When C2HfNZr2 (P3m1) is calculated with PBEsol, the lowest zone-centre optic mode frequency (negative when imaginary) is 120.4 cm⁻¹, the e-ph resistivity at 300 K (I ∥ ab) is 9.785 μΩ cm, the c-axis resistivity due to electron-phonon scattering at 300 K is 15.94 μΩ cm, the electron-phonon coupling strength λ is 0.295 and the mean free path of electrons at 300 K is 14.52 nm.
We ran r²SCAN on Sc3Os2Al (P4/mmm) and found that its ΔHf is -0.51 eV atom⁻¹.
We ran EAM (force field) on TiW2 (I4/mmm) and found that its atomic volume is 16.4 Å³ per atom.
When a sheet of In2SSe (P6_3mc) (1 layer) is calculated with PBE+D3(BJ), the cleavage energy Ecl is 0.29 J m⁻².
We ran PET-OMAD-S (machine-learned potential) on Se2TlY (I4/mcm) and found that its C11 is 43.49 GPa, its C12 is 9.65 GPa, its C13 is 15.63 GPa, its C33 is 93.31 GPa and its C44 is -72.49 GPa.
When Ag3Pb (Pm-3m) is calculated with PET-OMAD-S (machine-learned potential), the shear sound speed (polycrystalline) is 1.253 km s⁻¹ and the θD from the mean sound velocity is 157.3 K.
When IrNbOs2 (Cmcm) (no spin) is calculated with r²SCAN, the ΔHf is -0.31 eV atom⁻¹.
We ran PBE+D3(BJ) on BaF4Sr (P4/mmm) and found that its calculated direct band gap is 6.608 eV.